DFT results

According to HSE06, SrTiGeO5 (P21/c) has a calculated band gap of 4.58 eV.
According to r2SCAN+rVV10, the copper tungsten fluoride CuWF8 (P-1, triclinic) has a calculated band gap of 1.86 eV.
At the HSEsol level, BaAuSn intermetallic (P63/mmc, hexagonal) shows a calculated band gap of 0.00 eV.
According to r2SCAN, KCd13 intermetallic (Fm-3c, cubic) has a calculated band gap of 0.00 eV.
According to HSE06, N-Nb2O5 (C2/m) (+3% biaxial strain in the (100) plane, other dimensions held) has a calculated band gap of 3.10 eV. Experimentally, unstrained Nb2O5 (phase not stated) has a band gap of 3.41 eV.
At the HSE06 level, the zirconium chloride ZrCl4 (Pca21, orthorhombic) shows a calculated band gap of 4.85 eV.
At the HSE06 level, the barium tantalum tungsten oxide Ba2TaWO6 (Fm-3m, cubic) shows a calculated band gap of 0.77 eV.
According to SCAN, BaSr2CaSe4 (Cmmm) has a calculated band gap of 2.43 eV.
According to HISS, the vanadium zinc aluminum carbide V4ZnAlC2 (P-6m2, hexagonal) (on the lattice of V4AuAlC2) has a calculated band gap of 0.00 eV.
According to vdW-DF2, MgHfCoGa (F-43m) has a calculated band gap of 0.00 eV.
According to LDA, ZrSPo (Pnma) (+3% uniaxial strain along [100], other dimensions held) has a calculated band gap of 0.00 eV.
At the HSE06 level, GePt3S4 (Pmm2, orthorhombic) (on the lattice of Ni3GeS4) shows a calculated band gap of 0.00 eV.
According to HSE06, orthorhombic In2O12W3 has a calculated band gap of 6.14 eV.
According to HISS+SOC, HfPd2Sn intermetallic (Fm-3m, cubic) (on the lattice of LiPd2Sn) has a calculated band gap of 0.00 eV.
According to vdW-DF-C09, TiV2Au intermetallic (F-43m, cubic) has a calculated band gap of 0.00 eV.
At the r2SCAN level, the gold tantalum oxide AuTaO4 (P21/m, monoclinic) shows a calculated band gap of 2.07 eV.
According to HSE06, C18H34N4O6 (P-1) has a calculated band gap of 4.93 eV.
According to r2SCAN, a (10-10) slab of titanium indium oxide Ti6In2O (P-3m1, trigonal) (10.2 Å film) has a calculated band gap of 0.00 eV.
According to HSE06, RbAg2Cl3 (Cmcm) has a calculated band gap of 3.54 eV.
According to HSE06, RbAuBi2 intermetallic (P2/m, monoclinic) has a calculated band gap of 0.00 eV.
According to MGGAC, TaTiCo6 intermetallic (I4mm, tetragonal) (1 + 1 superlattice) (remark: doubtful) has a calculated band gap of 0.00 eV.
At the r2SCAN level, C2CuNb4S (P-6m2, hexagonal) shows a calculated band gap of 0.00 eV.
According to HSE06, the copper aluminum oxide CuAl2O4 (Cm, monoclinic) has a calculated band gap of 0.77 eV.
According to r2SCAN0, H4Lu2S2Sr (I4/mmm, tetragonal) has a calculated band gap of 2.09 eV.